{"compound": "SnTa2O6", "space_group": "C2/c", "method": "GW (G0W0@r²SCAN)", "calculated least direct gap [eV]": 3.79, "quasiparticle weight at valence top": 0.79, "quasiparticle weight at conduction bottom": 0.80, "calculated band gap with spin-orbit coupling [eV]": 3.71, "calculated least direct gap with spin-orbit coupling [eV]": 3.73}
{"compound": "KO2Sc", "space_group": "R-3m", "system": "Fe dopant on a Sc site", "method": "r²SCAN with HSE06 band edges", "transition level above valence band (-1/-2) [eV]": 5.27}
{"compound": "Al4NiPt2Rh", "space_group": "Imm2", "system": "-2.4% [010] uniaxial strain, lateral dimensions fixed", "method": "r²SCAN", "density of states within about 0.4 eV of the Fermi level [states/eV per atom]": 0.393, "energy relative to the unstrained cell [meV/atom]": 5.338, "uniaxial stress, positive in tension [GPa]": -5.549}
{"compound": "AgO6PuRh", "space_group": "C2/c", "method": "r²SCAN", "magnetisation [T]": 0.13, "spin polarisation at Fermi level [%]": 24}
{"compound": "FeRuScZr", "space_group": "F-43m", "method": "r²SCAN", "volume [Å³/atom]": 16.1}
{"compound": "Co5Mn6Pt", "space_group": "Immm", "method": "PBEsol", "lowest optical phonon at the zone centre (negative if imaginary) [cm⁻¹]": 115.5}
{"compound": "Mg(BrO3)2·H2O", "space_group": "P21/c", "method": "r²SCAN0", "net magnetic moment [μB/atom]": 0.00}
{"compound": "FeSn2", "space_group": "Fddd", "method": "r²SCAN", "field gradient Vzz (Fe) [×10²¹ V/m²]": -1.20, "field gradient's asymmetry (Fe)": 0.39}
{"compound": "ordered Mg0.25Zn0.75Se0.5Te0.5", "space_group": "Cm", "method": "r²SCAN", "lowest optical phonon at the zone centre (negative if imaginary) [cm⁻¹]": 48.39}
{"compound": "Ba2TiS4", "space_group": "P21/m", "method": "r²SCAN+rVV10", "mean electron effective mass [m_e]": 1.90}
{"compound": "MgCuSTe", "space_group": "P4/mmm", "method": "MS-B86bl", "density of states within about 0.2 eV of the Fermi level [states/eV per atom]": 0.422, "mean Fermi velocity [10⁵ m/s]": 4.809}
{"compound": "Y2RuAuGa4", "space_group": "Amm2", "method": "r²SCAN", "field gradient Vzz (Ru) [×10²¹ V/m²]": 2.18, "quadrupole coupling size (Ru) [MHz]": 24.2, "highest NQR line (Ru) [MHz]": 7.17}
{"compound": "O4PdS", "space_group": "C2/c", "system": "Pd vacancy", "method": "HSE06", "remark": "further charges may be stable", "transition level above valence band (-1/-2) [eV]": 1.52, "transition level below conduction band (-1/-2) [eV]": 1.63}
{"compound": "chalcopyrite AgAlTe2", "system": "Pt dopant on an Ag site, on 1 of 8 sublattice sites", "method": "PBEsol+SOC", "remark": "doubtful: the moment doesn't fit the electron count, so bands are partly filled on this k-mesh", "net spin moment of the cell [μB]": 0.762, "largest spin moment on one atom [μB]": 0.306, "largest orbital moment on one atom, in size [μB]": 0.213}
{"compound": "AgCa", "space_group": "Cmcm", "method": "r²SCAN", "phonon-limited resistivity at 300 K [μΩ cm]": 11.0}
{"compound": "ZnRh2Pt", "space_group": "I4/mmm", "method": "r²SCAN", "resistivity from phonons at 300 K (in the basal plane) [μΩ cm]": 51.29, "resistivity from phonons at 300 K (along c) [μΩ cm]": 54.87, "electron-phonon coupling constant λ": 0.422, "electrons' mean free path at 300 K [nm]": 4.617}